Computed values

[PBEsol+DMFT] hexagonal Mn3Ge in P63/mmc, Sc substituting for Mn, 1 in 18: largest lasting moment of a d shell in the paramagnet = 2.962 μB, largest instantaneous moment of a d shell = 3.278 μB
[PBEsol+DMFT] Mn3B4 in Immm: largest lasting moment of a d shell in the paramagnet = 1.191 μB, largest instantaneous moment of a d shell = 2.181 μB, mass enhancement of the quasiparticles = 3.004
[PBEsol+DMFT] Co8V3Ti in P-4m2, on the lattice of TiV3Cr8: largest lasting moment of a d shell in the paramagnet = 0.860 μB, largest instantaneous moment of a d shell = 2.135 μB, mass enhancement of the quasiparticles = 1.698
[PBEsol+DMFT] CoNi12Li3 in P4/mmm: largest lasting moment of a d shell in the paramagnet = 1.183 μB, largest instantaneous moment of a d shell = 1.703 μB, mass enhancement of the quasiparticles = 2.406
[PBEsol+DMFT] FeGa2Si in P63/mmc: largest lasting moment of a d shell in the paramagnet = 0.164 μB, largest instantaneous moment of a d shell = 1.654 μB, mass enhancement of the quasiparticles = 1.176
[PBEsol+DMFT] Al5Cr2V2 in Immm, +2% biaxial strain in the (001) plane: largest lasting moment of a d shell in the paramagnet = 1.307 μB, largest instantaneous moment of a d shell = 2.422 μB, mass enhancement of the quasiparticles = 2.072
[PBEsol+DMFT] NiGe4 in P3121, -1% biaxial strain in the (0001) plane: largest lasting moment of a d shell in the paramagnet = 0.032 μB, largest instantaneous moment of a d shell = 0.999 μB, mass enhancement of the quasiparticles = 1.067
[PBEsol+DMFT] AgZn2Fe in P4/mmm: largest lasting moment of a d shell in the paramagnet = 1.759 μB, largest instantaneous moment of a d shell = 2.227 μB